Computed values

Within r2SCAN, Si: silicon with 1 B and 2 P added, and 2 Si removed, in charge state +1, structure 8a707e is found to have an energy from the start of -1.87 eV.